Computed values

compound  symmetry  case  functional  remark  result
ordered BaZn$_{1.5}$Cd$_{0.5}$O$_3$  #5  -  GGA-PBEsol  -  formation enthalpy -1.79 eV per atom
C3H5F5N2O2V2  P21  -  r2SCAN+rVV10  -  distance to the convex hull 121 meV/atom; cohesive energy 4.92 eV per atom; mass density 2.55 g/cm³
orthorhombic calcium chloride (010) with a cubic cadmium selenide (110) overlayer  -  -  r2SCAN+rVV10 with HSE06 band edges  -  valence-band edge of CdSe above that of CaCl$_2$ 2.54 eV; conduction-band edge of CdSe above that of CaCl$_2$ -3.11 eV
cubic carbon(110) with an orthorhombic Si$_2$CN$_4$(100) overlayer  -  -  r2SCAN+rVV10 with HSE06 band edges  -  valence-band edge of Si$_2$CN$_4$ above that of C -1.30 eV
Ca2Pd4Sb3As  P-4m2  -  r²SCAN  -  L* 78; a* value 3; color parameter b* 31; CIELAB chroma C* 32
NaTbSe$_2$  #166  hole-type charge carriers  HSE  -  peak thermoelectric power factor per relaxation time at room temperature 15 ×10¹⁰ W/(m K² s); peak thermoelectric power factor per relaxation time at 600 K 40 ×10¹⁰ W/(m K² s); peak thermoelectric power factor per relaxation time at 900 K 62 ×10¹⁰ W/(m K² s)
BaCu4Se3  Cmcm  neutral Se vacancy (3-fold site), 32-atom cell  r²SCAN  -  average nearest-neighbor outward relaxation at the defect site -0.160 angstrom; largest displacement magnitude among host-lattice atoms 0.284 angstrom
Sr3Pt2P4  C2/m  -  r²SCAN  -  DOS(E$_F$) (with SOC) 0.39 per eV per atom
TiZnGa$_2$  #123  -  r²SCAN  -  V/N 14.8 Å^3/atom
C$_{14}$H$_{18}$F$_4$I$_2$N$_2$S$_2$  #2  -  r2SCAN+rVV10  -  calculated smallest valence-to-conduction band separation at the same k-point 3.40 eV; bandgap calculated with spin–orbit coupling (SOC) 3.33 eV
amorphous Ta75Ti15Ba10 oxide  -  -  r2SCAN+rVV10  a learned potential made the glass  high-frequency dielectric constant 4.31; static relative permittivity 21.7
4H-SiC  -  Ga dopant on a Si site paired with a vanadium dopant on a Si site  HSE  shallow levels aren't counted  highest stable charge state 0 e; lowest stable charge state q$_{min}$ -2 e
K2SnHfTe3Se  Pm  -  HSE  -  calculated energy band gap 0.70 eV
CoIn$_4$Ni$_8$  #12  fixed CoPd$_4$Ni$_8$ cell  GGA-PBEsol  -  total magnetic moment per atom 0.16 μB/atom
SnS  -  2D slab, fixed SnSe cell  HSE06@PBE  -  calculated lowest direct band-gap energy E$_{dir}$ 1.972 eV
Hf$_4$GaBi  #97  -  r²SCAN  -  interband part of Im ε(ω) at a photon energy of 0.5 eV 37; interband part of Im ε(ω) at a photon energy of 0.75 eV 28; interband part of Im ε(ω) at a photon energy of 1 eV 24; interband part of Im ε(ω) at a photon energy of 1.25 eV 22; interband part of Im ε(ω) at a photon energy of 1.5 eV 20; interband part of Im ε(ω) at a photon energy of 2 eV 15
KNaIn2IBr3  Pm  -  GGA-PBEsol  -  longitudinal acoustic velocity (polycrystalline average) 2.578 km/s; transverse sound velocity v$_t$ of the polycrystalline aggregate 1.300 km/s; Debye temperature Θ$_D$ from the average sound velocity 133.6 K
BiGa$_2$AlO$_6$  #15  -  r²SCAN  -  occupation n_4p per Ga atom 0.8; occupied Ga 4p band center relative to the valence band maximum -3.61 eV; occupation n_3p per Al atom 0.7; occupied Al 3p band center relative to the valence band maximum -3.66 eV; occupation n_2p per O atom 5.0; occupied O 2p band center relative to the valence band maximum -2.54 eV
CrMoS4  P-6m2  at 600 K  r2SCAN+rVV10  -  median v$_g$ (heat carriers, highest-κ direction) 3.3 km/s; median relaxation time of heat-carrying phonons along the highest-κ direction 11 ps
Pd12Ga3Al  P4/mmm  -  r²SCAN  -  unscreened free-electron (Drude) plasma energy 4.67 eV; minimum unscreened plasma energy over polarizations 4.33 eV; −Re(ε)/Im(ε) at a wavelength of 633 nm 0.06; α$_s$ (opaque sample) 38 %; visible light transmission (VLT) through a 10 nm film 14 %; width of the energy range where the principal components of Re ε differ in sign 0.00 eV
CePt$_5$Sb  #2  -  r²SCAN  -  DOS at E$_F$ 0.57 per eV per atom
BaCoCr$_2$O$_8$  #12  -  HSE  -  ε$_{inf}$ 3.60; index of refraction (n) 1.90; n$_{max}$ − n$_{min}$ 0.138; normal-incidence reflectance below the band gap 0.096; electronic contribution to the polarizability 20.4 Å³ per formula unit
BeSnP2  I-42d  -  r²SCAN  -  V/N 19.9 Å^3/atom
Tl4SSe  C2/m  (010) surface, 8.7 Å film  HSE  -  calculated lowest direct band-gap energy E$_{dir}$ 0.877 eV
AgCrTiS4  P2/m  -  r²SCAN  -  largest magnetic moment from the spin density integrated over an atomic sphere 2.71 μB
AgIn(SO4)2  C2/m  interstitial O  r2SCAN with HSE06 band edges  further charges may be stable  N$_{unpaired}$ (q = 0) 2; N$_{unpaired}$ (q = -1) 1; N$_{unpaired}$ (q = -2) 0.00
Li$_2$ZrF$_6$  #162  -  evGW0@r2SCAN  -  calculated lowest direct band-gap energy E$_{dir}$ 11.90 eV
Fr$_2$Hg$_2$F$_7$  #12  -  r²SCAN  -  abs. cross section per particle volume (small sphere in water, 400–700 nm) 2.2 μm²/μm³; abs. cross section per particle volume (small sphere in water, 700–1350 nm) 15 μm²/μm³
B2 CoFe  Pm-3m  neutral Co vacancy, 32-atom cell  GGA-PBEsol  -  density of electronic states g(E) within roughly 0.4 eV on either side of the Fermi level 0.824 states/eV per atom; spin polarisation near the Fermi level -63.23 %; total spin moment per cell 69.17 μB; maximum site-projected spin moment 2.740 μB
PTeSe$_3$  #11  -  r2SCAN+rVV10  -  mass density 5.01 g/cm³; energy above the lowest-energy combination of other phases 147 meV/atom; cohesive energy 2.75 eV per atom; N(E$_F$) 0.35 per eV per atom
hexagonal magnesium(0001)/tetragonal PaAs$_2$(001) stack  -  -  r2SCAN+rVV10  -  work of separation 1.40 J m-2; minimum atom–atom distance between film and substrate 2.70 angstrom; contact potential difference V$_{CPD}$ -0.740 eV
EuAuGe  #44  -  GGA-PBEsol  -  electron-phonon resistivity at 300 K 40.0 uOhm cm